{"compound": "phenacite-type germanium(IV) nitride", "method": "PET-MAD-S 1.6 (machine-learned potential)", "volume of the conventional unit cell [Å³]": 172.3, "number of atoms in the cell": 14}
{"compound": "Al4Cu5Ta", "space_group": "P4/mmm", "method": "HSEsol", "volume of the conventional unit cell [Å³]": 131.5, "number of formula units Z": 1, "volume per atom [Å³]": 13.15}
{"compound": "CaFeAgAs2", "space_group": "P21/c", "method": "DFT-r2SCAN", "volume of the conventional unit cell (Z = 4) [Å³]": 421.0, "volume per atom [Å³]": 21.05}
{"compound": "PPd2Sn", "space_group": "Pnma", "method": "DFT-r2SCAN", "volume of the conventional unit cell [Å³]": 284.2, "number of atoms in the cell": 16}
{"compound": "AuPS2", "space_group": "Pm", "method": "r2SCAN+D4", "volume of the conventional unit cell [Å³]": 88.28, "number of formula units Z": 1, "volume per atom [Å³]": 22.07}
{"compound": "Ca2LaRhSr", "space_group": "P4/mmm", "method": "DFT-r2SCAN", "volume of the conventional unit cell [Å³]": 185.3, "number of atoms in the cell": 5}
{"compound": "MgZn2O3", "space_group": "Imm2", "method": "vdW-DF2", "volume of the conventional unit cell [Å³]": 155.2, "number of formula units Z": 2}
{"compound": "Pb2AlNbO6", "space_group": "P4/mmm", "method": "SevenNet-0 (machine-learned potential)", "volume of the conventional unit cell [Å³]": 126.8, "number of formula units Z": 1}
{"compound": "O4SnTi", "space_group": "P2_1/c", "method": "rigid-ion Morse (force field)", "volume of the conventional unit cell [Å³]": 125.9, "number of atoms in the cell": 12}
{"compound": "NiP2PdRu2", "space_group": "P-4m2", "method": "DFT-HSE06", "volume of the conventional unit cell [Å³]": 79.96, "number of atoms in the cell": 6}
{"compound": "InPdSc2", "space_group": "Fm-3m", "method": "DFT-PBE", "volume of the conventional unit cell (Z = 4) [Å³]": 328.0, "volume per atom [Å³]": 20.50}
{"compound": "trigonal Se", "space_group": "P3221", "method": "optB88-vdW", "volume of the conventional unit cell [Å³]": 80.77, "number of atoms in the cell": 3}